crystal	symmetry	functional	remark	result
Cs₂KSnOF₅	I4mm, tetragonal	PBEsol	-	cell volume V (20 atoms) 388.5 Å³
Ga₄N₂AsSb	Pmm2, orthorhombic	TM	doubtful: the cell isn't fully relaxed	cell volume V (8 atoms) 142.3 Å³